Calculated properties

r²SCAN+rVV10 with independent particles and HSE06's gap, at 1550 nm predicts that Ru1 Te1 Ti1 [F-43m] (gap: HSE06, wavelength: 1550, thickness: 500) has a real part of the refractive index at 1550 nm (provided the direct gap exceeds the photon energy) of 4.11 and a Δn at 1550 nm (for hν < direct E$_g$) of 0.000.